| formula | space group | theory | electrons per atom (filled shells, F 2p) | band centre from the valence band top (filled shells, F 2p) [eV] |
|---|---|---|---|---|
| KHgBrF2 | P21/m | r2SCAN+rVV10 | 5.8 | -1.91 |